DFT results

crystal; space group; method; result
K4OsO6; R-3c; r2SCAN meta-GGA; "cell volume (hexagonal axes) 1119 Å³; number of atoms in the cell 66; volume per atom 16.95 Å³"
CsB(OH)4·2H2O; Cc; r2SCAN meta-GGA; "cell volume 621.4 Å³; number of atoms in the cell 64"
sodium lutetium chloride (NaLuCl₄); P2/c; DFT (PBE); "cell volume 336.0 Å³; number of formula units Z 2"
B₅Sb₃As₂; Imm2; DFT (PBEsol); cell volume (20 atoms) 322.8 Å³